compound	space group	method	result
Mg5Au	#155	EAM (force field)	cell volume V (hexagonal axes) 382.7 Å³; number of formula units Z 3; volume per atom 21.26 Å³
LiCaNi2Ga2	Cmcm	DFT-PBE	unit cell volume (24 atoms) 391.0 Å³
CsCaSbCl6	#149	DFT (LDA)	unit cell volume 298.9 Å³; number of atoms in the cell 9
Zn7Al	#225	LAK	unit cell volume 493.1 Å³; number of atoms in the cell 32
Ag3BiSe4	#42	MACE-MPA-0 (machine-learned potential)	volume of the conventional unit cell (32 atoms) 926.0 Å³
BaHgPb	#194	DFT (r2SCAN)	conventional cell volume 213.8 Å³; number of atoms in the cell 6
BN	#42	vdW-DF-cx	unit-cell volume 69.42 Å³; number of atoms in the cell 8; volume per atom 8.678 Å³
Ca2NBr	R-3m	DFT (LDA)	unit cell volume (hexagonal axes, 12 atoms) 227.9 Å³